Simulation summary

K2Au2SnS4 (space group P-1) by r²SCAN+rVV10 => unit cell volume (Z = 2) 475.0 Å³
TaSiCSn (space group R3m) by HSE06 => unit cell volume (hexagonal axes) 205.9 Å³, number of formula units Z 3
eskolaite (chromia) by RPBE => unit cell volume (hexagonal axes) 300.6 Å³, number of formula units Z 6
LiCoO2 (space group P4/mmm) by PET-OMat-S (machine-learned potential) => unit cell volume (Z = 1) 34.13 Å³
In2PbP2 (space group Cmcm) by PBEsol => unit cell volume 485.0 Å³, number of atoms in the cell 20, volume per atom 24.25 Å³
Cu2H2OS (space group Pm) by PET-OMat-S+D3(BJ) (machine-learned potential) (remark: doubtful: it relaxed to a cell whose proportions differ from the given one's by over 8%) => unit cell volume 64.01 Å³, number of formula units Z 1
indium fluoride (space group R-3c) by SevenNet-l3i5 (machine-learned potential) => unit cell volume (hexagonal axes) 384.4 Å³, number of atoms in the cell 24, volume per atom 16.02 Å³
InAsO2 (space group R-3m) by r²SCAN-L => unit cell volume (hexagonal axes, 12 atoms) 177.7 Å³
Ti3Mo3Au2 (space group R32) by r2SCAN => unit cell volume (hexagonal axes) 385.6 Å³, number of formula units Z 3, volume per atom 16.06 Å³
ZrPt6Cu (space group P4/mmm) by PET-MAD-S 1.6 (machine-learned potential) => unit cell volume (8 atoms) 123.1 Å³
Y3Pt4Ge13 (space group Cc) by r2SCAN => unit cell volume 1483 Å³, number of atoms in the cell 80
WMoCo2 (space group P4/mmm) by PBEsol => unit cell volume (4 atoms) 50.45 Å³
Se2S (space group C2) by r2SCAN => unit cell volume (6 atoms) 171.7 Å³
B4 zinc oxide by PBE => unit cell volume (Z = 2) 49.30 Å³
Sc4BiS3 (space group Pmmm) by PBEsol => unit cell volume (Z = 1) 155.6 Å³
rubidium niobate (space group P4mm) by PBEsol => unit cell volume (Z = 1) 79.80 Å³